Simulation summary

crystal  space group  method  vibrational entropy S_vib at T = 50 K [J/(mol K)]  vibrational entropy S_vib at T = 100 K [J/(mol K)]  vibrational entropy S_vib at T = 200 K [J/(mol K)]  vibrational entropy S_vib at T = 298 K [J/(mol K)]  vibrational entropy S_vib at T = 600 K [J/(mol K)]  vibrational entropy S_vib at T = 1000 K [J/(mol K)]
CaLa2FeO6  P-1  r2SCAN+U  19  61  148  221  375  498